| Crystal | Symmetry | Functional | Remark | Result |
|---|---|---|---|---|
| Mg2 O4 Ta1 | Imm2, #44 | r2SCAN | - | total spin moment 0.00 μB per formula unit |
| Co2ScAl3O8 | P21 | r²SCAN+U | - | magnetic moment 0.00 μB per formula unit |
| Br2 Fe2 O4 Sr3 | I4/mmm, #139 | r2SCAN | another spin order may be lower | net moment 7.67 μB/formula unit |
| Ca8 F48 Ni1 Pt7 | R$\bar{3}$, #148 | r2SCAN | - | magnetic moment per formula unit 0.00 μB |
| C3 Ga1 Ti4 | R$\bar{3}$m, #166 | r2SCAN | - | total spin moment 0.00 μB/formula unit |
| O6 Se2 Si1 | Pa$\bar{3}$, #205 | r2SCAN | - | total spin moment 0.00 μB per formula unit |
| Ac1 H1 O1 | Pnma, #62 | r2SCAN | - | total magnetic moment 0.00 μB per formula unit |
| Al3 Co1 Ir2 | P4/mmm, #123 | HSE06 | other calculations of this phase find no net moment | total magnetic moment 0.86 μB per formula unit |
| Mn4PdAl5 | P4/mmm | MVS | another spin order may be lower | magnetic moment 11.53 μB per formula unit |
| Fe2 O6 Pb1 Sn1 | P4/mmm, #123 | PBE | another spin order may be lower | net moment 6.35 μB/formula unit |
| S8 Sn1 Ta2 V1 | Pmm2, #25 | HISS | doubtful; another spin order may be lower | total spin moment 2.44 μB/formula unit |
| LiLa2FeO6 | R-3 | r²SCAN+U | - | total spin moment 0.00 μB per formula unit |
| Cr1 Ni4 Pd1 | F$\bar{4}$3m, #216 | AM05 | not the ground state | total magnetic moment per formula unit 1.81 μB |
| Ca1 Cl6 La1 Li1 | P3, #143 | r²SCAN+rVV10 | - | net magnetic moment per f.u. 0.00 μB |
| Ru5Co2Ni5 | C2/m | HSE06 | another spin order may be lower | magnetic moment 11.99 μB per formula unit |
| C$_{14}$H$_{12}$CuN$_8$S$_2$ | C2/c, #15 | r²SCAN+rVV10 | - | magnetic moment 0.00 μB/formula unit |